DFT results

amorphous Fe–Nb–B (74 at.% Fe, 11 at.% Nb and 15 at.% B)
functional: r²SCAN
remark: a learned potential made the glass
lattice vibrational entropy at 300 K: 3.21 k_B per atom
vibrational zero-point energy: 44.8 meV atom⁻¹

amorphous ZnInSnWOx (Zn:In:Sn:W = 41:28:24:7)
functional: r2SCAN+rVV10
remark: a learned potential made the glass
lattice vibrational entropy at 300 K: 2.68 k_B per atom
vibrational zero-point energy: 63.0 meV atom⁻¹

amorphous SiLaTiOx (Si:La:Ti = 50:33:17)
functional: r2SCAN+rVV10
remark: a learned potential made the glass
lattice vibrational entropy at 300 K: 2.20 k_B per atom
vibrational zero-point energy: 83.2 meV atom⁻¹

amorphous SiN (atomic ratio Si:N = 81:19, 2.513 g/cc)
functional: r2SCAN+rVV10
remark: a learned potential made the glass
lattice vibrational entropy at 300 K: 2.09 k_B per atom
vibrational zero-point energy: 73.4 meV atom⁻¹

amorphous Si-Al-O-N (cation ratio Si:Al = 75:25, N/(N+O) = 0.49)
functional: r2SCAN+rVV10
remark: a learned potential made the glass
lattice vibrational entropy at 300 K: 1.41 k_B per atom
vibrational zero-point energy: 105 meV atom⁻¹

amorphous Si-B-O-N (cation ratio Si:B = 85:15, N/(N+O) = 0.85)
functional: r2SCAN+rVV10
remark: a learned potential made the glass
lattice vibrational entropy at 300 K: 1.187 k_B per atom
vibrational zero-point energy: 115 meV atom⁻¹

amorphous SiYOx (Si:Y = 77:23)
functional: r2SCAN+rVV10
remark: a learned potential made the glass
lattice vibrational entropy at 300 K: 1.89 k_B per atom
vibrational zero-point energy: 95.6 meV atom⁻¹

amorphous BLiSiOx (B:Li:Si = 60:25:15)
functional: r2SCAN+rVV10
remark: a learned potential made the glass
lattice vibrational entropy at 300 K: 1.59 k_B per atom
vibrational zero-point energy: 116 meV atom⁻¹

amorphous Zn80Mg11Ga9 oxide
functional: r2SCAN+rVV10
remark: a learned potential made the glass
lattice vibrational entropy at 300 K: 2.72 k_B per atom
vibrational zero-point energy: 60.2 meV atom⁻¹

amorphous Sb56Te44
functional: r2SCAN+rVV10
remark: a learned potential made the glass
lattice vibrational entropy at 300 K: 6.04 k_B per atom
vibrational zero-point energy: 17.0 meV atom⁻¹

amorphous SiC (atomic ratio Si:C = 54:46, 2.253 g/cc)
functional: r2SCAN+rVV10
remark: a learned potential made the glass
lattice vibrational entropy at 300 K: 1.50 k_B per atom
vibrational zero-point energy: 92.5 meV atom⁻¹

amorphous SiAlSrOx (Si:Al:Sr = 42:34:24)
functional: r2SCAN+rVV10
remark: a learned potential made the glass
lattice vibrational entropy at 300 K: 2.02 k_B per atom
vibrational zero-point energy: 89.4 meV atom⁻¹